## C-type yttrium sesquioxide, H<sub>O</sub>
r²SCAN with HSE06 band edges results
no. of unpaired electrons for defect charge +1: 0.00
no. of unpaired electrons for defect charge 0: 1
no. of unpaired electrons for defect charge -1: 0.00

## AgScSi2O6 (space group C2/c)
r²SCAN results
energy spacing of the two uppermost valence bands: 0.00 eV

## As6 In7 N1 (space group R3m)
r²SCAN results
formation enthalpy: -0.24 eV atom⁻¹

## As2 La1 Ni2 Sr1 (space group P-3m1)
r²SCAN results
magnitude of the La quadrupole coupling constant: 23.4 MHz
frequency of the uppermost La NQR line: 5.02 MHz
electric field gradient V<sub>zz</sub> at Ni: 3.50 ×10²¹ V/m²
η<sub>Q</sub>(Ni): 0.00
magnitude of the Ni quadrupole coupling constant: 13.7 MHz
frequency of the uppermost Ni NQR line: 6.85 MHz